Simulation summary

trigonal ordered Ga0.625In0.375N (P3m1)
functional: GGA-PBEsol
lowest optical phonon at the zone centre (negative if imaginary): 42.21 cm⁻¹

Ca2Pt2InGa3 (Cm)
functional: r²SCAN
colour CIELAB (L*): 77
colour CIELAB (a*): 3
colour CIELAB (b*): 1
colour CIELAB (C*): 3

monoclinic Ba2LaNbO6 (C2/m), N(O), Wyckoff position 8j (0.04, 0.27, 0.32), chemical potential limit giving the lowest defect formation energy
functional: r2SCAN with HSE06 band edges
remark: further charges may be stable
formation energy with Fermi level at valence band top (charge +3): -3.26 eV
formation energy with Fermi level at valence band top (charge +2): -1.70 eV
formation energy with Fermi level at valence band top (charge 0): 2.29 eV
formation energy with Fermi level at valence band top (charge -1): 4.11 eV

tetragonal AgAl3As2Te2 (P-4m2)
functional: r²SCAN
formation energy: -0.5 eV/atom

Bi2Po3 (R-3m)
functional: vdW-DF-cx
calculated band gap: 0.0 eV

cubic Gd4MgIr (F-43m)
functional: r²SCAN
remark: metallic, and in good metals electrons carry most of the heat
bulk over shear modulus: 2.22
longitudinal sound speed: 3.25 km/s
transverse sound speed: 1.73 km/s
mean sound speed: 1.93 km/s
Debye temperature: 190 K
minimum lattice thermal conductivity: 0.41 W/(m K)

tetragonal SrTiO3 (P4mm), O(i)
functional: r2SCAN with HSE06 band edges
remark: further charges may be stable; By its imaginary polar vibration the perfect crystal would distort at 0 K, and these numbers are for the undistorted form
transition level above valence band (0/-2): 2.07 eV
transition level below conduction band (0/-2): 1.29 eV

tetragonal TiVGe (I4/mmm)
functional: SevenNet-0 (machine-learned potential)
lowest optical phonon at the zone centre (negative if imaginary): 107.6 cm⁻¹

rhombohedral Sc4Zn3Si (R-3m), Si(Zn)⁰ (next to 8 Sc and 6 Zn), 32-atom host supercell
functional: r²SCAN
mean outward shift of the defect site's first shell of neighbours: 0.020 Å
largest shift of a host atom: 0.081 Å

NiAs-type IrSn
functional: r²SCAN
interband ε2 (3 eV): 7.2
interband ε2 (5 eV): 12

tetragonal Ag2MgSiTe4 (I-42m), holes
functional: r2SCAN with spin–orbit coupling
remark: The undoped crystal's own electrons and holes change the coefficient by 10 μV/K or more up to 10¹⁸ per cm³ at 900 K, and the second set's often at heavier doping and lower temperature too. Those values hang on the gap, and on giving electrons and holes the same relaxation time. r2SCAN usually makes a gap too narrow. HSE06 gives these bands a gap of 1.22 eV
Seebeck coefficient at 300 K (doping 1e+18 per cm³): 396 μV/K
Seebeck coefficient at 300 K (doping 1e+19 per cm³): 223 μV/K
Seebeck coefficient at 300 K (doping 1e+20 per cm³): 116 μV/K
Seebeck coefficient at 300 K (doping 1e+21 per cm³): 56 μV/K

orthorhombic Ti2AgGa3 (Imm2)
functional: r²SCAN
reflectance (450 nm): 45 %
reflectance (550 nm): 45 %
reflectance (633 nm): 47 %
reflectance (650 nm): 48 %